Calculated properties

crystal; space group; case; method; surface energy of the most stable facet and termination in the C-rich limit [J/m²]; C-rich-limit work function ϕ of the energetically favoured termination of the easiest-to-form face [eV]
Ti4C3As; P63/mmc; rich: C; PBEsol; 0.88; 5.45